Calculated properties

According to r2SCAN+rVV10, a P6_3/mmc Sr(10-11)/P-3m1 CaZn2As2(10-11) stack (remark: this method failed a lab check: work of separation) has a work of separation of 1.37 J m-2.

According to r2SCAN meta-GGA, Pr2BiO2 [I4/mmm] has a N(E_F) including spin-orbit coupling of 0.16 per eV per atom.

At the r2SCAN meta-GGA level, the (100) surface of A15 V3Pt [Pm-3n] (ending in half a plane of V over V2Pt) shows an outward relaxation of surface V atoms relative to the slab center of -0.21 Å.

According to r2SCAN+U, FeAlTiO5 [C2/m, monoclinic] has a total magnetic moment per atom of 0.00 μB/atom.

According to DFT-LDA, FePt4Pd [P4/mmm] (spins parallel) has a total magnetic moment per atom of 0.53 μB/atom.

According to revTPSS, RbTaO3 [R-3, rhombohedral] (in the unit cell of KTaO3) has a calculated band gap of 4.68 eV.

At the r2SCAN meta-GGA level, La2Au3Al4Si2 [Cmmm, orthorhombic] shows an Al 3p orbital occupancy per atom of 2.2, a centre of gravity of the occupied Al 3p states with respect to the Fermi energy of -3.56 eV, a Si 3p orbital occupancy per atom of 2.9 and a centre of gravity of the occupied Si 3p states with respect to the Fermi energy of -3.06 eV.

At the r2SCAN meta-GGA level, Dy(HCO2)3 [R3m, rhombohedral] (remark: 4f levels left out) shows a distance to the convex hull of 129 meV per atom and a calculated density of 4.05 g/cc.

At the r2SCAN meta-GGA level, Hf5ZnSb3 [P6_3/mcm, hexagonal] shows an EPC constant λ of 0.32, a partial λ of the lowest three phonon branches relative to λ_tot of 10 %, a critical temperature for superconductivity of 0.00 K, an anisotropic superconducting transition temperature of 0.00 K, an electronic heat capacity coefficient renormalised by electron-phonon coupling of 11 mJ/(K² mol of formula units) and a density of states at the Fermi level for both spins of 0.41 per eV per atom.

According to r2SCAN with HSE06 band edges, substitutional Cl on the O site (Cl_O) in PtP2O6 [Pmna, orthorhombic] (8i site at (0.11, 0.26, 0.83)) has a transition level ε(0/+1) measured from the VBM of 2.20 eV, a transition level ε(0/+1) measured down from the CBM of 2.19 eV, a transition level ε(-1/0) measured from the VBM of 2.47 eV and a transition level ε(-1/0) measured down from the CBM of 1.92 eV.

At the r2SCAN+rVV10 level, GaRhSe3 [Pnma, orthorhombic] shows a high-frequency edge of the phonon DOS of 296 cm-1, a highest LO phonon frequency at Γ of 296 cm-1, an average phonon wavenumber of 176 cm-1, a T_D derived from the average phonon frequency of 337 K, a widest phononic band gap of 9 cm-1 and a zero-point vibrational energy (ZPVE) of 32.7 meV per atom.

At the HSE06 hybrid DFT level, Al on In's site in amorphous In2O3 (remark: this method missed its lab check; a learned potential made the glass; often inside a band) shows a SD of vertical charge transition level from E_VBM across defect sites (q: +1 → 0) of 0.20 eV.